Computed values

compound & space group & case & theory & remark & substitution energy E$_{sub}$ [eV] \\
\hline
Cd$_{2}$SnBr$_{6}$ & C2/m, no. 12 & mercury-for-cadmium substitution ($\mathrm{Hg_{Cd}}$), 1 of 8 replaced & r2SCAN+rVV10 & doubtful: it includes the strain energy of another functional's geometry & 1.58 \\
In$_{2}$Ga$_{3}$Al$_{3}$P$_{8}$ & Pm, no. 6 & germanium-for-indium substitution ($\mathrm{Ge_{In}}$) (site 1 of 2), 1 of 4 replaced & DFT (PBEsol) & - & 0.96 \\
ScZrRuIr & F$\bar{4}$3m, no. 216 & hafnium-for-scandium substitution ($\mathrm{Hf_{Sc}}$), 1 of 8 replaced & HSE06 hybrid DFT & - & 0.43 \\
Na2HgSnSe4 & I-4 & Ag substituting for Hg, 1 in 4 & r2SCAN+D3(BJ) & doubtful: it includes the strain energy of another functional's geometry & 0.75 \\
Ga$_{6}$P$_{5}$Sb & P3m1, no. 156 & zinc-for-gallium substitution ($\mathrm{Zn_{Ga}}$) (site 3 of 6), 1 of 18 replaced & r2SCAN+D4 & - & 0.35 \\
RbGaCr$_{2}$O$_{8}$ & C2/m, no. 12 & strontium-for-rubidium substitution ($\mathrm{Sr_{Rb}}$), 1 of 4 replaced & DFT (PBEsol) & - & -2.02 \\
Ag$_{2}$Sn$_{3}$Se$_{8}$ & C2/m, no. 12 & indium-for-tin substitution ($\mathrm{In_{Sn}}$) (site 2 of 2), 1 of 6 replaced & rSCAN & doubtful: it includes the strain energy of another functional's geometry & 0.04 \\
Ca2SnO4 & Pbam & B substituting for Sn, 1 in 4 & r2SCAN meta-GGA & - & 1.53 \\
Zn$_{2}$Mo$_{3}$O$_{8}$ & P6$_{3}$mc, no. 186 & tungsten-for-molybdenum substitution ($\mathrm{W_{Mo}}$), 1 of 6 replaced & OFR2 & doubtful: it includes the strain energy of another functional's geometry & 0.05 \\
Sr$_{3}$CaAl$_{8}$ & R3m, no. 160 & potassium-for-strontium substitution ($\mathrm{K_{Sr}}$) (next to 12 Al, 3 Ca and 1 Sr), 1 of 12 replaced & SevenNet-0 (machine-learned potential) & - & 1.16 \\
HfWSi & Pnma, no. 62 & rhenium-for-tungsten substitution ($\mathrm{Re_{W}}$), 1 of 8 replaced & HSE06 hybrid DFT & - & -0.03 \\
Zr$_{4}$AuC$_{2}$As & P$\bar{6}$m2, no. 187 & molybdenum-for-zirconium substitution ($\mathrm{Mo_{Zr}}$) (site 2 of 2), 1 of 16 replaced & DFT (PBEsol) & - & 1.35 \\
HfSn3S2Se6 & Pm & Cl substituting for S (next to 3 Sn), 1 in 8 & rVV10 & - & -1.18 \\
Ta$_{2}$Nb$_{3}$CN$_{4}$ & P$\bar{6}$m2, no. 187 & zirconium-for-niobium substitution ($\mathrm{Zr_{Nb}}$) (site 2 of 2), 1 of 12 replaced & r2SCAN meta-GGA & - & -0.18 \\
Nb$_{4}$MoSi$_{3}$ & C2/c, no. 15 & tungsten-for-molybdenum substitution ($\mathrm{W_{Mo}}$), 1 of 4 replaced & HSE06 hybrid DFT & doubtful: it includes the strain energy of another functional's geometry & 0.26 \\
CuGa$_{2}$AsSe$_{2}$ & I$\bar{4}$m2, no. 119 & tin-for-arsenic substitution ($\mathrm{Sn_{As}}$), 1 of 9 replaced & r2SCAN+D3(BJ)-ATM & - & 1.73 \\
Rb$_{2}$ZnGeSe$_{4}$ & I$\bar{4}$2m, no. 121 & lithium-for-zinc substitution ($\mathrm{Li_{Zn}}$), 1 of 4 replaced & HSE06 hybrid DFT & - & 0.88 \\
La2BiO2 & I4/mmm & Re substituting for Bi, 1 in 5 & vdW-DF-cx & doubtful: it includes the strain energy of another functional's geometry & 6.58 \\
TlGaF$_{6}$ & R$\bar{3}$, no. 148 & aluminum-for-gallium substitution ($\mathrm{Al_{Ga}}$), 1 of 4 replaced & HSE06 hybrid DFT & doubtful: it includes the strain energy of another functional's geometry & -3.67 \\
cadmium(II) sulfide & Cm, no. 8 & indium-for-cadmium substitution ($\mathrm{In_{Cd}}$) (site 6 of 6), 1 of 18 replaced & DFT (PBEsol) & doubtful & 0.77 \\
Sn$_{2}$Si$_{9}$C & P3m1, no. 156 & cobalt-for-silicon substitution ($\mathrm{Co_{Si}}$) (site 6 of 9), 1 of 27 replaced & r2SCAN meta-GGA & - & 1.66 \\
zinc telluride & P6$_{4}$22, no. 181 & iridium-for-zinc substitution ($\mathrm{Ir_{Zn}}$), 1 of 12 replaced & DFT-LDA & doubtful: it includes the strain energy of another functional's geometry & 1.75 \\
La$_{2}$PbSnO$_{6}$ & R3, no. 146 & nitrogen-for-oxygen substitution ($\mathrm{N_{O}}$) (3-fold site), 1 of 24 replaced & r2SCAN meta-GGA & - & 4.82 \\
PdPtSb$_{2}$ & P$\bar{3}$m1, no. 164 & silicon-for-antimony substitution ($\mathrm{Si_{Sb}}$), 1 of 18 replaced & r2SCAN meta-GGA & - & -0.32 \\
ZrPt$_{6}$Sn & P4/mmm, no. 123 & tungsten-for-zirconium substitution ($\mathrm{W_{Zr}}$), 1 of 4 replaced & AM05 & doubtful: it includes the strain energy of another functional's geometry & 3.87 \\
HgSbP & P3m1, no. 156 & sulfur-for-antimony substitution ($\mathrm{S_{Sb}}$), 1 of 9 replaced & DFT (PBEsol) & - & 0.56 \\
Pd$_{3}$Sn$_{2}$S$_{2}$ & I2$_{1}$3, no. 199 & nitrogen-for-sulfur substitution ($\mathrm{N_{S}}$), 1 of 8 replaced & PET-MAD-S 1.6 (machine-learned potential) & - & 2.14 \\
AgCuAl$_{2}$ & P3m1, no. 156 & gallium-for-aluminum substitution ($\mathrm{Ga_{Al}}$) (next to 3 Ag and 9 Al), 1 of 18 replaced & PET-MAD-S 1.6 (machine-learned potential) & - & 0.16 \\
BaTiAs$_{2}$O$_{8}$ & C2/m, no. 12 & germanium-for-arsenic substitution ($\mathrm{Ge_{As}}$), 1 of 8 replaced & N12 & doubtful: it includes the strain energy of another functional's geometry & 1.06 \\
MoOCl3 & C2 & N substituting for O, 1 in 6 & r2SCAN meta-GGA & doubtful: it includes the strain energy of another functional's geometry & 2.83 \\
MgCuSnS$_{4}$ & Imma, no. 74 & bismuth-for-magnesium substitution ($\mathrm{Bi_{Mg}}$), 1 of 4 replaced & MACE-MPA-0 (machine-learned potential) & - & 1.14 \\
Cd$_{7}$S$_{3}$Se$_{2}$Te$_{2}$ & Imm2, no. 44 & arsenic-for-tellurium substitution ($\mathrm{As_{Te}}$), 1 of 4 replaced & r2SCAN+D3(BJ)-ATM & doubtful: it includes the strain energy of another functional's geometry & 1.51 \\